crystal  space group  theory  mean free path of electrons at 300 K [nm]
PdAu₂Zn  P4/mmm, tetragonal  phonons alone in PBEsol, at 300 K  28.3
BaMg₂Ag₄Si₂  P4/mmm, tetragonal  phonons alone in PBEsol, at 300 K  11.6
LuGa₃  Pm3̄m, cubic  phonons alone in PBEsol, at 300 K  8.7
NaFe2Al6Si3  P6/mmm  phonons alone in r2SCAN, at 300 K  13.9